DFT results

Task: estimate the DFT-r2SCAN result for Ba4Ti3O10 (space group Fmm2).
Answer: static dielectric constant κ 36.7